Simulation summary

Ba$_3$Mg$_3$Zn$_2$ (Cmcm) by r²SCAN → calculated E$_{gap}$ 0.0 eV
Y$_2$TiRuSi$_2$ (P$\bar{4}$m2) by r²SCAN → position of the reflectivity dip 520 nm, reflectivity at the dip 42 %
sodium cuprate(III) (Pnma) by r²SCAN+U → bulk modulus 68 GPa
ordered In$_{0.3}$Ga$_{0.1}$Al$_{0.6}$As$_{0.6}$Sb$_{0.4}$ (C2), [100] axis strained uniaxially by -1% by GLLB-SC → calculated minimum direct band gap 1.367 eV